{"compound": "Cs2LaBiTe4", "space_group": "P2/m", "method": "r2SCAN meta-GGA", "volume of the conventional unit cell [Å³]": 342.3, "number of formula units Z": 1}
{"compound": "CaAl2Si2-type BaCd2As2", "space_group": "P-3m1", "method": "MACE-MPA-0 (machine-learned potential)", "volume of the conventional unit cell [Å³]": 141.7, "number of atoms in the cell": 5, "volume per atom [Å³]": 28.33}
{"compound": "triclinic BiGeS4", "space_group": "P-1", "method": "r²SCAN+rVV10", "volume of the conventional unit cell [Å³]": 657.1, "number of atoms in the cell": 24}
{"compound": "orthorhombic ScRuGe2", "space_group": "Pbam", "method": "r2SCAN meta-GGA", "volume of the conventional unit cell (Z = 12) [Å³]": 783.4}
{"compound": "rhombohedral As2Te2S", "space_group": "R-3m", "method": "optB86b-vdW", "volume of the conventional unit cell (hexagonal axes, 15 atoms) [Å³]": 383.0}
{"compound": "MoSi2-type Ti2Zn", "method": "SOGGA", "volume of the conventional unit cell [Å³]": 93.43, "number of atoms in the cell": 6}
{"compound": "monoclinic La3AsO3", "space_group": "C2/m", "method": "r2SCAN meta-GGA", "volume of the conventional unit cell (28 atoms) [Å³]": 591.4, "volume per atom [Å³]": 21.12}
{"compound": "RuAl5", "space_group": "I4/mcm", "method": "SevenNet-l3i5 (machine-learned potential)", "volume of the conventional unit cell [Å³]": 402.9, "number of formula units Z": 4}
{"compound": "rhombohedral BaAl2HfO6", "space_group": "R-3", "method": "SevenNet-l3i5+D3(BJ) (machine-learned potential)", "volume of the conventional unit cell (hexagonal axes, Z = 3) [Å³]": 435.0}
{"compound": "tetragonal Hf3Cu2Zn", "space_group": "P4/mmm", "method": "PET-OMat-S (machine-learned potential)", "volume of the conventional unit cell (Z = 1) [Å³]": 103.7}
{"compound": "rutile FeF2", "method": "PET-OMat-S (machine-learned potential)", "volume of the conventional unit cell [Å³]": 76.78, "number of formula units Z": 2, "volume per atom [Å³]": 12.80}
{"compound": "orthorhombic Mn2Ga6P", "space_group": "P2221", "method": "r2SCAN meta-GGA", "volume of the conventional unit cell [Å³]": 934.7, "number of atoms in the cell": 54}
{"compound": "In2Ga2N3As", "space_group": "Pmm2", "method": "DFT-LDA", "volume of the conventional unit cell [Å³]": 124.5, "number of formula units Z": 1}
{"compound": "rhombohedral Ca2YAcNi8", "space_group": "R3m", "method": "r2SCAN meta-GGA", "volume of the conventional unit cell (hexagonal axes, Z = 3) [Å³]": 562.3, "volume per atom [Å³]": 15.62}
{"compound": "orthorhombic LaTmSe3", "space_group": "Cmcm", "method": "r²SCAN+rVV10", "volume of the conventional unit cell [Å³]": 534.0, "number of atoms in the cell": 20}
{"compound": "GeSi6C7", "space_group": "R3m", "method": "SevenNet-0 (machine-learned potential)", "volume of the conventional unit cell (hexagonal axes, Z = 3) [Å³]": 451.2, "volume per atom [Å³]": 10.74}
{"compound": "trigonal ReZr2S2Se4", "space_group": "P3m1", "method": "rev-vdW-DF2", "volume of the conventional unit cell (Z = 1) [Å³]": 208.6, "volume per atom [Å³]": 23.18}
{"compound": "orthorhombic Sc3As2Se", "space_group": "Immm", "method": "r2SCAN meta-GGA", "volume of the conventional unit cell (Z = 2) [Å³]": 245.5, "volume per atom [Å³]": 20.46}
{"compound": "V4AuC3", "space_group": "P63/mmc", "method": "r2SCAN meta-GGA", "volume of the conventional unit cell [Å³]": 170.2, "number of formula units Z": 2}
{"compound": "Ru3PtNi2", "space_group": "Pmma", "method": "SevenNet-0 (machine-learned potential)", "volume of the conventional unit cell (Z = 2) [Å³]": 160.3, "volume per atom [Å³]": 13.36}
{"compound": "monoclinic ScCr2Si2", "space_group": "P2/c", "method": "GGA-PBE", "volume of the conventional unit cell (Z = 4) [Å³]": 287.0, "volume per atom [Å³]": 14.35}
{"compound": "tetragonal BaZn2Si2", "space_group": "I4/mmm", "method": "r²SCAN+SOC", "volume of the conventional unit cell (10 atoms) [Å³]": 204.3}
{"compound": "tetragonal GaV2O4", "space_group": "I41/amd", "method": "r²SCAN+U", "volume of the conventional unit cell (28 atoms) [Å³]": 294.0}
{"compound": "Heusler Ru2FeSn", "method": "GGA-PBEsol", "volume of the conventional unit cell [Å³]": 232.4, "number of formula units Z": 4}